First-principles data

r2SCAN with HSE06 band edges predicts that the As vacancy in AsGa (in the growth that favours it most) has a formation energy E_f of the defect with charge +1 for a Fermi level at the top of the valence band of 2.10 eV, a formation energy E_f of the defect with charge 0 for a Fermi level at the top of the valence band of 2.83 eV, a formation energy E_f of the defect with charge -1 for a Fermi level at the top of the valence band of 3.73 eV, a formation energy E_f of the defect with charge -2 for a Fermi level at the top of the valence band of 4.86 eV and a formation energy E_f of the defect with charge -3 for a Fermi level at the top of the valence band of 5.67 eV.
r2SCAN with HSE06 band edges gives the H interstitial in Ba4O10Sn3 [I4/mmm] (in the growth that favours it most) a formation energy E_f of the defect with charge +1 for a Fermi level at the top of the valence band of -1.57 eV, a formation energy E_f of the defect with charge 0 for a Fermi level at the top of the valence band of 1.54 eV and a formation energy E_f of the defect with charge -1 for a Fermi level at the top of the valence band of 5.35 eV.
r2SCAN+rVV10 with HSE06 band edges predicts that Te vacancy in Cd3TeS2 [Fdd2] (in the growth that favours it most) (remark: further charges may be stable) has a formation energy E_f of the defect with charge +2 for a Fermi level at the top of the valence band of -0.32 eV and a formation energy E_f of the defect with charge 0 for a Fermi level at the top of the valence band of 1.40 eV.
r2SCAN with HSE06 band edges predicts that a Ge-on-Zn antisite in chalcopyrite-type GeP2Zn (in the growth that favours it most) has a formation energy E_f of the defect with charge +2 for a Fermi level at the top of the valence band of -0.73 eV, a formation energy E_f of the defect with charge +1 for a Fermi level at the top of the valence band of 0.35 eV, a formation energy E_f of the defect with charge 0 for a Fermi level at the top of the valence band of 1.73 eV, a formation energy E_f of the defect with charge -1 for a Fermi level at the top of the valence band of 3.86 eV, a formation energy E_f of the defect with charge -2 for a Fermi level at the top of the valence band of 5.80 eV and a formation energy E_f of the defect with charge -3 for a Fermi level at the top of the valence band of 8.27 eV.
r2SCAN+rVV10 with HSE06 band edges gives an As substitutional on Se in cinnabar-type HgSe (in the growth that favours it most) (remark: further charges may be stable) a formation energy E_f of the defect with charge +3 for a Fermi level at the top of the valence band of 0.81 eV, a formation energy E_f of the defect with charge +2 for a Fermi level at the top of the valence band of 0.49 eV, a formation energy E_f of the defect with charge +1 for a Fermi level at the top of the valence band of 0.32 eV, a formation energy E_f of the defect with charge 0 for a Fermi level at the top of the valence band of 0.86 eV and a formation energy E_f of the defect with charge -1 for a Fermi level at the top of the valence band of 1.28 eV.
r2SCAN with HSE06 band edges predicts that a C substitutional on O in GeLi4O4 [Cmcm] (site 8g at 0.2 0.54 0.25, in the growth that favours it most) (remark: further charges may be stable) has a formation energy E_f of the defect with charge +2 for a Fermi level at the top of the valence band of -0.38 eV, a formation energy E_f of the defect with charge +1 for a Fermi level at the top of the valence band of 2.09 eV, a formation energy E_f of the defect with charge 0 for a Fermi level at the top of the valence band of 4.51 eV and a formation energy E_f of the defect with charge -1 for a Fermi level at the top of the valence band of 8.66 eV.
r2SCAN with HSE06 band edges predicts that a native U interstitial in K2O4U [I4/mmm] (in the growth that favours it most) (remark: further charges may be stable) has a formation energy E_f of the defect with charge 0 for a Fermi level at the top of the valence band of 3.82 eV.
r2SCAN+rVV10 with HSE06 band edges predicts that a N substitutional on Sb in AlSb (in the growth that favours it most) has a formation energy E_f of the defect with charge 0 for a Fermi level at the top of the valence band of 3.12 eV, a formation energy E_f of the defect with charge -1 for a Fermi level at the top of the valence band of 4.36 eV, a formation energy E_f of the defect with charge -2 for a Fermi level at the top of the valence band of 5.94 eV and a formation energy E_f of the defect with charge -3 for a Fermi level at the top of the valence band of 8.26 eV.
r2SCAN with HSE06 band edges predicts that a native O interstitial in inverse spinel O4SnZn2 [Imma] (in the growth that favours it most) has a formation energy E_f of the defect with charge +1 for a Fermi level at the top of the valence band of 2.08 eV, a formation energy E_f of the defect with charge 0 for a Fermi level at the top of the valence band of 3.20 eV, a formation energy E_f of the defect with charge -1 for a Fermi level at the top of the valence band of 6.15 eV and a formation energy E_f of the defect with charge -2 for a Fermi level at the top of the valence band of 8.97 eV.
r2SCAN with HSE06 band edges gives a S substitutional on O in O4SeTe [Cc] (site 4a at 0.5 0.25 0.82, in the growth that favours it most) (remark: further charges may be stable) a formation energy E_f of the defect with charge +3 for a Fermi level at the top of the valence band of 0.37 eV, a formation energy E_f of the defect with charge 0 for a Fermi level at the top of the valence band of 3.52 eV, a formation energy E_f of the defect with charge -1 for a Fermi level at the top of the valence band of 6.50 eV and a formation energy E_f of the defect with charge -2 for a Fermi level at the top of the valence band of 8.99 eV.
r2SCAN with HSE06 band edges gives a native Ca interstitial in aragonite CCaO3 (in the growth that favours it most) (remark: further charges may be stable) a formation energy E_f of the defect with charge +2 for a Fermi level at the top of the valence band of -2.48 eV, a formation energy E_f of the defect with charge +1 for a Fermi level at the top of the valence band of 2.16 eV and a formation energy E_f of the defect with charge 0 for a Fermi level at the top of the valence band of 5.19 eV.
r2SCAN with HSE06 band edges gives a native N interstitial in Ga3InN4 [P-43m] (in equilibrium with the phases into which the crystal would decompose) (remark: further charges may be stable) a formation energy E_f of the defect with charge +2 for a Fermi level at the top of the valence band of 1.99 eV, a formation energy E_f of the defect with charge +1 for a Fermi level at the top of the valence band of 2.70 eV, a formation energy E_f of the defect with charge 0 for a Fermi level at the top of the valence band of 4.36 eV and a formation energy E_f of the defect with charge -1 for a Fermi level at the top of the valence band of 6.79 eV.
r2SCAN+rVV10 with HSE06 band edges predicts that a P substitutional on N in C18H18Br2N2 [P2_1/c] (in equilibrium with the phases into which the crystal would decompose) (remark: Its formation energy is below zero at every Fermi level, so either the crystal takes up this defect in bulk, or a competing phase that would limit it isn't listed) has a formation energy E_f of the defect with charge -1 for a Fermi level at the top of the valence band of 4.34 eV.
r2SCAN+rVV10 with HSE06 band edges gives a Zn-on-Mg antisite in Mg4Se5Zn [R3m] (site 3a at 0 0 0.4, in the growth that favours it most) a formation energy E_f of the defect with charge +2 for a Fermi level at the top of the valence band of 0.93 eV and a formation energy E_f of the defect with charge 0 for a Fermi level at the top of the valence band of 0.02 eV.
r2SCAN with HSE06 band edges gives Sn on Sb's site in MgSb2O4 [P42/mbc] (in the growth that favours it most) (remark: further charges may be stable) a formation energy E_f of the defect with charge 0 for a Fermi level at the top of the valence band of 1.41 eV and a formation energy E_f of the defect with charge -1 for a Fermi level at the top of the valence band of 2.99 eV.
r2SCAN with HSE06 band edges predicts that Mn on Mg's site in Mg2SeS [P3m1] (site 1b at 1/3 2/3 0.48, in the growth that favours it most) has a formation energy E_f of the defect with charge -1 for a Fermi level at the top of the valence band of 4.55 eV.